Computed values

Crystal & Space group & Theory & EFG tensor eigenvalue V$_{zz}$ for Ti [×10²¹ V/m²] & EFG asymmetry parameter η at the Ti site & Ti quadrupolar coupling magnitude [MHz] & Position of the highest-frequency peak in the titanium NQR spectrum [MHz] & EFG tensor eigenvalue V$_{zz}$ for O [×10²¹ V/m²] & EFG asymmetry parameter η at the O site \\
\hline
Ti$_{6}$O$_{2}$N & P$\bar{3}$1m & r2SCAN & -3.09 & 0.00 & 18.5 & 3.96 & -0.59 & 0.00 \\